DFT results

GaAlPSb (space group #25)
functional: PET-OMat-S (machine-learned potential)
Debye temperature from elastic constants: 332.8 K